DFT results

Q: What does r2SCAN give for Cu3Y (No. 59)?
A: The DOS at the Fermi level is 0.61 per eV per atom.

Task: estimate the r2SCAN result for Ni2ZnAs (P21/c).
Answer: DOS at the Fermi level 0.39 per eV per atom

Task: estimate the r2SCAN result for Co6BP (No. 5).
Answer: DOS at the Fermi level 0.58 per eV per atom

Q: What does r2SCAN give for La2Au4Ga3Sn (P-4m2)?
A: The DOS at the Fermi level is 0.46 per eV per atom.